First-principles data

Boltzmann equation in r2SCAN+U gives CoPtAsO₆ (P312, No. 149) (temperature: 300) an average lattice thermal conductivity at 300 K from the Boltzmann transport equation with r2SCAN+U of 26.07 W m⁻¹ K⁻¹, a lattice thermal conductivity κ_l along the lowest-conductivity direction, calculated with r²SCAN+U at 300 K of 26.07 W m⁻¹ K⁻¹, a r2SCAN+U anisotropy ratio (max/min) of the lattice thermal conductivity at 300 K of 1, a mode-averaged phonon linewidth normalized by frequency at 300 K in r2SCAN with a Hubbard U correction of 0.9 % and a wave-like tunneling fraction of the lattice thermal conductivity at 300 K from the Boltzmann transport equation with r2SCAN+U of 0.84 %.